Calculated properties

We ran DFT-PBEsol on Al3 B1 Ga1 P5 in R3m, No. 160 ((0001) plane strained biaxially by +1%) and found that its lowest optical phonon at the zone centre (negative if imaginary) is 65.58 cm⁻¹. We ran DFT-PBEsol on Ir4 Mg1 Ti3 in R-3m, No. 166 and found that its lowest optical phonon at the zone centre (negative if imaginary) is 69.46 cm⁻¹. When KGaSe2 in C2/c (+2.4% biaxial strain in the (001) plane, other dimensions held) is calculated with DFT-PBEsol, the lowest optical phonon at the zone centre (negative if imaginary) is 27.42 cm⁻¹, the mean electronic relative permittivity is 4.615 and the long-wavelength refractive index (mean over directions) is 2.148. We ran DFT-r2SCAN on MnRhPtAl in F-43m (on the lattice of MnCoPtAl) and found that its lowest optical phonon at the zone centre (negative if imaginary) is 183.3 cm⁻¹. When AlB2-type CaSi$_{2}$ in P6/mmm, No. 191 (at p = 5 GPa) is calculated with HISS, the lowest optical phonon at the zone centre (negative if imaginary) is -90.91 cm⁻¹. We ran DFT-r2SCAN on B1 Ba1 Li1 O3 in C2/m, No. 12 and found that its lowest optical phonon at the zone centre (negative if imaginary) is -165.0 cm⁻¹, its mean electronic relative permittivity is 3.112 and its long-wavelength refractive index (mean over directions) is 1.764. When Cs1 I5 Mg1 Rb2 in Immm, No. 71 is calculated with r²SCAN+D3(BJ)-ATM, the lowest optical phonon at the zone centre (negative if imaginary) is 25.36 cm⁻¹, the mean electronic relative permittivity is 3.023 and the long-wavelength refractive index (mean over directions) is 1.739. When Al3 As6 Ga1 In2 in P-4m2, No. 115 is calculated with DFT-r2SCAN, the lowest optical phonon at the zone centre (negative if imaginary) is 47.71 cm⁻¹, the mean lattice thermal conductivity at 300 K is 21.41 W/(m K), the lattice thermal conductivity across the c axis at 300 K is 25.36 W/(m K), the lattice thermal conductivity along the c axis at 300 K is 13.51 W/(m K) and the mean lattice thermal conductivity at 300 K with a single isotope of each element is 21.53 W/(m K). We ran DFT-PBEsol on Ga2 Ge1 O6 Zn1 in R3, No. 146 and found that its lowest optical phonon at the zone centre (negative if imaginary) is 120.3 cm⁻¹, its mean electronic relative permittivity is 4.490, its long-wavelength refractive index (mean over directions) is 2.119 and its birefringence (extraordinary less ordinary index) is -0.031. We ran DFT-r2SCAN on Cu4 Mg1 Nb1 in F-43m, No. 216 and found that its lowest optical phonon at the zone centre (negative if imaginary) is 98.43 cm⁻¹. When Cl4 S1 W1 in P-1, No. 2 (at p = 2 GPa) is calculated with HSE06+D3(BJ), the lowest optical phonon at the zone centre (negative if imaginary) is 58.24 cm⁻¹. We ran MEAM (force field) on Al1 Co7 in Fm-3m, No. 225 (-0.75% axial strain in the [001] direction) and found that its lowest optical phonon at the zone centre (negative if imaginary) is -68.29 cm⁻¹. We ran DFT-r2SCAN on P2 Ru2 Yb1 in I4/mmm, No. 139 and found that its lowest optical phonon at the zone centre (negative if imaginary) is 103.7 cm⁻¹. We ran DFT-r2SCAN on Ba2 Br2 O2 Zn1 in C2/m, No. 12 (in the unit cell of Sr$_{2}$ZnO$_{2}$Br$_{2}$) and found that its lowest optical phonon at the zone centre (negative if imaginary) is 76.51 cm⁻¹, its mean electronic relative permittivity is 3.822 and its long-wavelength refractive index (mean over directions) is 1.955. When Ti3Cu2 in I4/mmm (on the lattice of Zr3Cu2) is calculated with DFT-HSE06, the lowest optical phonon at the zone centre (negative if imaginary) is 96.32 cm⁻¹. When Hf2SnVO8 in Cmm2 is calculated with PET-OMat-S (machine-learned potential), the lowest optical phonon at the zone centre (negative if imaginary) is 93.05 cm⁻¹. We ran DFT-PBEsol on C3 Ge1 Mo1 Ti1 in P3m1, No. 156 ((0001) plane strained biaxially by +0.8%) and found that its lowest optical phonon at the zone centre (negative if imaginary) is 61.12 cm⁻¹. We ran DFT-PBEsol on Al3 Cu1 Fe2 in P4/mmm, No. 123 (+1.5% strain along [110], no Poisson relaxation) and found that its lowest optical phonon at the zone centre (negative if imaginary) is 143.2 cm⁻¹. When Bi2 Ni1 Pd8 Pt1 in C2/m, No. 12 (at p = 1.5 GPa) is calculated with DFT-PBEsol, the lowest optical phonon at the zone centre (negative if imaginary) is 72.90 cm⁻¹. When 8H-SiC in P63mc (+1% biaxial strain in the (0001) plane) is calculated with DFT-r2SCAN, the lowest optical phonon at the zone centre (negative if imaginary) is 115.2 cm⁻¹, the mean lattice thermal conductivity at 300 K is 306.8 W/(m K), the lattice thermal conductivity across the c axis at 300 K is 344.6 W/(m K), the lattice thermal conductivity along the c axis at 300 K is 231.2 W/(m K) and the mean lattice thermal conductivity at 300 K with a single isotope of each element is 342.8 W/(m K). When unstrained SiC (4H, P63mc) is measured, the thermal conductivity is 490 W/(m K) (300 K) and the thermal conductivity is 345 W/(m K) (single crystal, along c, 300 K, semi-insulating). When unstrained SiC (6H, P63mc) is measured, the thermal conductivity is 4.9 W/(cm K) (in the basal plane, 298 K). We ran DFT-HSE06 on C1 Si3 in P-6m2, No. 187 ((0001) plane strained biaxially by +2.25%) and found that its lowest optical phonon at the zone centre (negative if imaginary) is 86.89 cm⁻¹. We ran PET-MAD-S 1.6 (machine-learned potential) on C2 Mo1 V2 in R-3m, No. 166 and found that its lowest optical phonon at the zone centre (negative if imaginary) is 146.9 cm⁻¹. When h-BN in P63/mmc (+1.5% shear strain between [11-20] and [1-100]) is calculated with rVV10, the lowest optical phonon at the zone centre (negative if imaginary) is 49.67 cm⁻¹. When SrAgO2 in P4/mmm (+0.8% uniaxial strain along [001]) is calculated with DFT (LDA), the lowest optical phonon at the zone centre (negative if imaginary) is 86.60 cm⁻¹.